{"formula": "rhombohedral AsFK4", "sg": "R-3m, no. 166", "xc": "DFT (PBEsol)", "cell volume V (hexagonal axes, 18 atoms) [Å³]": 537.1}
{"formula": "monoclinic HfI2P2Zr", "sg": "Pm, no. 6", "xc": "DFT-LDA", "cell volume V [Å³]": 152.0, "number of formula units Z": 1, "volume per atom [Å³]": 25.33}
{"formula": "cadmium chromium selenide spinel", "xc": "r2SCAN meta-GGA", "cell volume V [Å³]": 1262, "number of atoms in the cell": 56}
{"formula": "tetragonal CNZr2", "sg": "P4/mmm, no. 123", "xc": "PET-OMat-S (machine-learned potential)", "cell volume V [Å³]": 50.33, "number of atoms in the cell": 4, "volume per atom [Å³]": 12.58}
{"formula": "tetragonal AgZn5", "sg": "I4/mcm, no. 140", "xc": "PET-MAD-S 1.6 (machine-learned potential)", "cell volume V [Å³]": 387.9, "number of formula units Z": 4}
{"formula": "Ca2MgRh2", "sg": "Immm", "xc": "DFT (PBEsol)", "cell volume V (Z = 2) [Å³]": 208.1, "volume per atom [Å³]": 20.81}
{"formula": "tetragonal Cu4ScY5", "sg": "P4/mmm, no. 123", "xc": "r2SCAN meta-GGA", "cell volume V [Å³]": 224.7, "number of formula units Z": 1, "volume per atom [Å³]": 22.47}
{"formula": "tetragonal germanium difluoride (GeF2)", "sg": "P41212, no. 92", "xc": "SevenNet-0 (machine-learned potential)", "cell volume V (12 atoms) [Å³]": 206.6}
{"formula": "tetragonal Ni4O7Rb2Zn2", "sg": "P42/mnm, no. 136", "xc": "PBE+U", "cell volume V [Å³]": 401.4, "number of atoms in the cell": 30, "volume per atom [Å³]": 13.38}
{"formula": "monoclinic Er2OS2", "sg": "P21/c, no. 14", "xc": "r2SCAN meta-GGA", "cell volume V [Å³]": 372.0, "number of formula units Z": 4}
{"formula": "hexagonal LuPdSi", "sg": "P63/mmc, no. 194", "xc": "N12", "cell volume V (Z = 2) [Å³]": 105.2}
{"formula": "monoclinic lanthanum tantalate (LaTaO4)", "sg": "P21, no. 4", "xc": "HSE06 hybrid DFT", "cell volume V [Å³]": 328.3, "number of formula units Z": 4, "volume per atom [Å³]": 13.68}
{"formula": "Al7SbTe16O44", "sg": "P1", "xc": "r2SCANh", "cell volume V (Z = 1) [Å³]": 986.0}
{"formula": "cubic AuCaLaZn", "sg": "F-43m, no. 216", "xc": "DFT (PBEsol)", "cell volume V (Z = 4) [Å³]": 389.0}
{"formula": "tetragonal Li2OsSi", "sg": "I4/mmm, no. 139", "xc": "r2SCAN meta-GGA", "cell volume V (Z = 4) [Å³]": 253.6}
{"formula": "trigonal Ce4O12U3", "sg": "P-3m1, no. 164", "xc": "r2SCAN+U", "cell volume V [Å³]": 281.8, "number of formula units Z": 1, "volume per atom [Å³]": 14.83}
{"formula": "hexagonal ordered Mg0.5Zn0.5O", "sg": "P-6m2, no. 187", "xc": "DFT (PBEsol)", "cell volume V [Å³]": 44.70, "number of atoms in the cell": 4}
{"formula": "orthorhombic Ag2FeS4Sn", "sg": "Fmm2, no. 42", "xc": "DFT (PBEsol)", "cell volume V (Z = 4) [Å³]": 697.8}
{"formula": "hexagonal BCr4Dy9", "sg": "P63/mmc, no. 194", "xc": "DFT (PBE)", "cell volume V [Å³]": 656.3, "number of atoms in the cell": 28, "volume per atom [Å³]": 23.44}
{"formula": "cubic FeTi3", "sg": "Pm-3n, no. 223", "xc": "r2SCAN+rVV10", "cell volume V [Å³]": 116.6, "number of formula units Z": 2, "volume per atom [Å³]": 14.57}
{"formula": "tetragonal BePd2S3", "sg": "I-4m2, no. 119", "xc": "r2SCAN meta-GGA", "cell volume V [Å³]": 208.3, "number of atoms in the cell": 12}
{"formula": "trigonal lithium zirconium nitride (Li2ZrN2)", "sg": "P-3m1, no. 164", "xc": "r2SCAN meta-GGA", "cell volume V [Å³]": 50.75, "number of formula units Z": 1}
{"formula": "ThCr2Si2-type LaCo2Si2", "sg": "I4/mmm", "xc": "r2SCAN meta-GGA", "cell volume V (10 atoms) [Å³]": 162.1, "volume per atom [Å³]": 16.21}
{"formula": "In32Sn8GeS31", "sg": "R3", "xc": "HSEsol", "cell volume V (hexagonal axes, Z = 3) [Å³]": 5635, "volume per atom [Å³]": 26.09}